With r2SCAN, we obtain for high-temperature barium germanate a cell volume of 341.5 Å³, a number of atoms in the cell of 20 and a volume per atom of 17.07 Å³.

With PET-OMat-S (machine-learned potential), we obtain for FeCo9Pd2 [P3m1] a cell volume (12 atoms) of 140.5 Å³.

With rev-vdW-DF2, we obtain for NaSbN2 [R3m] a cell volume (hexagonal axes, 12 atoms) of 156.2 Å³ and a volume per atom of 13.02 Å³.

Calculations on Cu4TiTe4 [I-42m] with LDA yield a cell volume (Z = 2) of 408.9 Å³ and a volume per atom of 22.72 Å³.

Calculations on In5N2PSbAs [Cm] with HSE06 yield a cell volume (20 atoms) of 456.0 Å³.

With HSE06, we obtain for WPN [P63mc] a cell volume of 72.90 Å³, a number of formula units Z of 2 and a volume per atom of 12.15 Å³.

Calculations on KVBr3 [Pnma] with r2SCAN+rVV10 yield a cell volume (20 atoms) of 568.8 Å³.

With MS-B86bl, we obtain for VFeSb [F-43m] a cell volume of 190.0 Å³ and a number of formula units Z of 4.

With r2SCAN, we obtain for Ga3SiCN3 [Pm] a cell volume (Z = 1) of 89.68 Å³.

With r2SCAN, we obtain for In2Ga5Sb7 [R3m] a cell volume (hexagonal axes, Z = 3) of 1288 Å³ and a volume per atom of 30.66 Å³.

Calculations on La9Ta2PoO21 [P1] with r2SCANh yield a cell volume (66 atoms) of 1017 Å³.

With r2SCAN, we obtain for K3Ag4F12 [Im-3] a cell volume of 616.4 Å³ and a number of formula units Z of 2.

Calculations on Ca3Sb2S4Te2 [R-3m] with r2SCAN+rVV10 yield a cell volume (hexagonal axes) of 866.4 Å³, a number of atoms in the cell of 33 and a volume per atom of 26.25 Å³.

Calculations on Zr4PdN2 [Cmcm] with r2SCAN yield a cell volume (28 atoms) of 440.2 Å³.

Calculations on V3Co4Ga [P4/mmm] with r2SCAN yield a cell volume of 95.12 Å³ and a number of formula units Z of 1.

Calculations on CoGaSe3 [C2/m] with r2SCAN+rVV10 yield a cell volume of 393.0 Å³, a number of formula units Z of 4 and a volume per atom of 19.65 Å³.

With r2SCAN, we obtain for 1T-vanadium disulfide a cell volume of 55.44 Å³, a number of formula units Z of 1 and a volume per atom of 18.48 Å³.

Calculations on ZnGaAsTe [Pmn21] with r2SCAN+rVV10 yield a cell volume of 201.2 Å³ and a number of atoms in the cell of 8.

Calculations on Ba2RhNi [R3m] with PBEsol yield a cell volume (hexagonal axes) of 390.9 Å³ and a number of atoms in the cell of 12.

With r2SCAN, we obtain for Al5C3N [P63/mmc] a cell volume (Z = 2) of 199.6 Å³.

Calculations on SnGeO4 [Cmmm] with rigid-ion Morse (force field) yield a cell volume (12 atoms) of 127.6 Å³.

With MACE-MPA-0 (machine-learned potential), we obtain for Ti3W2 [R-3m] a cell volume (hexagonal axes, Z = 3) of 244.8 Å³ and a volume per atom of 16.32 Å³.

Calculations on Fe2RuZn3 [P4/mmm] with HSEsol (remark: doubtful: the cell isn't fully relaxed) yield a cell volume (Z = 1) of 79.25 Å³.

Calculations on CuAl2-type Ta2Ni with PBE yield a cell volume of 189.0 Å³ and a number of formula units Z of 4.

With PBEsol, we obtain for Y3ZrRh4 [P4/mmm] a cell volume (Z = 1) of 151.0 Å³.

Calculations on Cu4Ti3O8 [P2/m] with r2SCAN yield a cell volume (Z = 1) of 180.0 Å³.

Calculations on C20H16 [P-1] with rVV10 (remark: doubtful: the cell isn't fully relaxed) yield a cell volume (72 atoms) of 643.5 Å³.

With HSE06, we obtain for TaW4 [I4/m] a cell volume of 161.7 Å³ and a number of atoms in the cell of 10.

With HSE06, we obtain for Ba3ZrAl2O9 [P-3m1] a cell volume of 192.2 Å³ and a number of formula units Z of 1.

With r2SCAN+D3(BJ), we obtain for HfZrS2Te2 [C2/m] a cell volume of 315.9 Å³, a number of atoms in the cell of 12 and a volume per atom of 26.33 Å³.

With r2SCAN+rVV10, we obtain for Cs3Ho2TmSe6 [C2/m] a cell volume (24 atoms) of 750.7 Å³.

With GFN1-xTB (tight binding), we obtain for In2GaAlP4 [Pmm2] a cell volume of 190.7 Å³, a number of formula units Z of 1 and a volume per atom of 23.84 Å³.